DFT results

At the SCAN+rVV10 level, Zr2Si2SeS (P4mm) (remark: doubtful) shows a mixing energy relative to ZrSiS and ZrSiSe in the P4/nmm structure of 9.095 meV per atom.